NbS$_2$Cl$_2$ (P-1, #2) was studied in r2SCAN+rVV10, where its ΔH$_f$ equals -1.3 eV per atom.

NiO$_2$ (Pnnm, #58) was studied in r2SCAN, where its ΔH$_f$ equals -0.8 eV per atom.

Cs$_2$MnFeCl$_6$ (P-3m1, #164) was studied in r2SCAN+U+rVV10, where its ΔH$_f$ equals -1.9 eV per atom.

SbAs$_3$S$_6$ (Pc, #7) was studied in r2SCAN+rVV10, where its ΔH$_f$ equals -0.2 eV per atom.